First-principles data

- zinc phosphorus trisulfide (Zn₂P₂S₆) (C2/m, #12): r²SCAN+rVV10 bulk modulus 36 GPa
- chalcopyrite copper aluminum telluride: r²SCAN0 lattice constant a 6.058 Å, lattice constant c 11.917 Å; vs measured: a = 5.964 Å (chalcopyrite)
- AuFr₄Cl₃ (Cmmm, #65): r²SCAN+rVV10 mean electron mass 0.60 m_e
- GaRh₁₂Fe₃ (P4/mmm, #123): r²SCAN energy of formation -0.2 eV/atom
- FeCoS₄ (P2/m, #10): r²SCAN states at the Fermi level per eV per atom of its element (Co 3d) 0.42, states at the Fermi level per eV per atom of its element (Fe 3d) 0.22, states at the Fermi level per eV per atom of its element (S 3p) 0.10
- Al₃CuCoRh(010) slab (Amm2, #38), 10.4 Å film: r²SCAN work function 4.8 eV
- SrCaPb2Te4 (Cmmm): PET-OMat-S (machine-learned potential) energy relative to the P2/m order -24.18 meV/atom
- ordered CaIn₀.₅Ga₀.₅ (P4/mmm, #123): r²SCAN permittivity at 633 nm (ε1) -11, permittivity at 633 nm (ε2) 11